Crystal, Symmetry, Method, Remark, Result
RhPtScMg, "F-43m, no. 216", r²SCAN, -, cell volume (Z = 4) 256.7 Å³; volume per atom 16.04 Å³
In2Cu2Sb, "C2/m, no. 12", PET-MAD-S 1.6 (machine-learned potential), -, volume of the unit cell (Z = 2) 207.0 Å³
monoclinic ZrLi2O3, -, MACE-MPA-0 (machine-learned potential), -, volume of the unit cell (24 atoms) 251.5 Å³
SnBa6O8, "Fm-3m, no. 225", PBEsol, -, unit-cell volume (60 atoms) 1222 Å³
RuMo5Nb6, "Immm, no. 71", r²SCAN, -, conventional cell volume (24 atoms) 396.5 Å³
MnCaSi, "P4/nmm, no. 129", MACE-MPA-0 (machine-learned potential), doubtful: it relaxed to a cell whose proportions differ from the given one's by over 8%, unit cell volume (Z = 2) 124.5 Å³
PtYGe, "Imm2, no. 44", PBEsol, -, unit cell volume 228.2 Å³; number of atoms in the cell 12
MnBaSi2O6, "I4/m, no. 87", r2SCAN+U, -, cell volume V (Z = 4) 583.2 Å³; volume per atom 14.58 Å³
Al4Cu5Ni, "P3m1, no. 156", HSE06, -, volume of the unit cell (10 atoms) 135.2 Å³
CuAu-ordered Ga2PAs, -, r²SCAN, -, volume of the conventional unit cell 85.99 Å³; number of formula units Z 1
ZrMo3CN3, Amm2, PBEsol, -, cell volume V 166.9 Å³; number of formula units Z 2
Pb2ZrSnO7, "C2, no. 5", r²SCAN, -, unit cell volume 304.1 Å³; number of atoms in the cell 22
Zn3HgO4, "Pmn2_1, no. 31", r²SCAN, -, unit cell volume 208.8 Å³; number of formula units Z 2
C10H6O6, "C2/c, no. 15", r2SCAN+D3(BJ), doubtful: two programs disagree under rVV10, cell volume V (88 atoms) 862.6 Å³
VCa2O4, "I4/mmm, no. 139", TM, -, volume of the conventional unit cell (Z = 2) 167.8 Å³; volume per atom 11.99 Å³
Ba2N2Te, "C2/m, no. 12", r2SCAN+D3(BJ)-ATM, -, conventional cell volume (Z = 2) 275.8 Å³
Rh3Mo2Mg, "P4/mmm, no. 123", HSE06, -, conventional cell volume (Z = 1) 86.20 Å³
ordered Mg0.2Zn0.8Ag, "P4/mmm, no. 123", r²SCAN, -, unit cell volume (10 atoms) 159.9 Å³; volume per atom 15.99 Å³
LiNaS3, "Cmc2_1, no. 36", PBEsol, -, cell volume (Z = 4) 391.4 Å³
Ti2Os3P2, R3m, r2SCAN-L, -, unit cell volume (hexagonal axes) 309.3 Å³; number of formula units Z 3
CaTiSn(PO4)3, R3c, r2SCAN+U, -, "volume of the unit cell (hexagonal axes, Z = 6) 1441 Å³"
Ge6SSe2Te3, "C2/m, no. 12", PET-OMat-S (machine-learned potential), -, volume of the conventional unit cell 587.0 Å³; number of atoms in the cell 24
NiMn2Pt6Fe3, "C2/m, no. 12", HSE12s, not the ground state, unit-cell volume (Z = 2) 357.6 Å³; volume per atom 14.90 Å³
BAl5P6, Cm, PBE, -, volume of the unit cell (24 atoms) 461.2 Å³; volume per atom 19.22 Å³